Computed values

compound; symmetry; method; result
B20 PdAl; -; optB86b-vdW; "volume of the unit cell 116.0 Å³; number of atoms in the cell 8; volume per atom 14.50 Å³"
RuAs; P63/mmc; r2SCAN; unit cell volume (4 atoms) 63.40 Å³
K2NiF4-type K2MgF4; -; PBEsol; "unit cell volume 205.9 Å³; number of atoms in the cell 14"
Ca2Rh12As7; P-6; r²SCAN+rVV10; volume of the conventional unit cell (Z = 1) 326.3 Å³
chalcopyrite MgGeAs2; -; r²SCAN+rVV10; "cell volume (16 atoms) 390.6 Å³; volume per atom 24.41 Å³"
Zn2Sn; Fm-3m; PBEsol; unit-cell volume (12 atoms) 251.3 Å³
Mg2PdSn2; I41/amd; PET-OMAD-S (machine-learned potential); "unit cell volume 426.3 Å³; number of atoms in the cell 20"
BaPtAl; P213; r2SCAN; "conventional cell volume 327.5 Å³; number of atoms in the cell 12"
TaMo5; Cmmm; HSE06; "volume of the unit cell (Z = 2) 189.4 Å³; volume per atom 15.78 Å³"
Ta2WRe; Fm-3m; r2SCAN; "unit cell volume 263.5 Å³; number of formula units Z 4"
Y2ScBN4; Cm; PBEsol; "volume of the conventional unit cell 247.2 Å³; number of formula units Z 2"
YScBN3; P3m1; PBEsol; "cell volume V 61.31 Å³; number of formula units Z 1; volume per atom 10.22 Å³"
NdTeSe2O; P4/nmm; HSE06; "cell volume 230.3 Å³; number of formula units Z 2"
NiIrO4; Cmmm; r²SCAN+U; cell volume V (12 atoms) 124.3 Å³
Nb2GeAs; P-6m2; r2SCAN; "unit-cell volume 69.84 Å³; number of atoms in the cell 4; volume per atom 17.46 Å³"
Na2K2SSe; P4mm; HSE06; unit cell volume (6 atoms) 178.5 Å³
(C4H10N2)(C6H6O2); P-1; r²SCAN+rVV10; "cell volume 235.5 Å³; number of atoms in the cell 30"
BaSrFeSbO6; F-43m; PBEsol; conventional cell volume (Z = 4) 515.6 Å³
In4N3P; Cm; LDA; "unit-cell volume 273.2 Å³; number of atoms in the cell 16"
SrAgTiTaO6; R3; r2SCAN; unit cell volume (hexagonal axes, Z = 3) 363.3 Å³
Si2Se3S; P21; r²SCAN+rVV10; "volume of the conventional unit cell 310.4 Å³; number of formula units Z 2; volume per atom 25.87 Å³"
LiRu2Sb; Fm-3m; r2SCAN; "unit cell volume 230.4 Å³; number of formula units Z 4"
NaBP2O7; Aem2; r²SCAN+rVV10; "unit cell volume 630.5 Å³; number of formula units Z 4"
Ca7BiZr8(BO3)16; P-1; PBE0; "unit cell volume 924.0 Å³; number of formula units Z 1"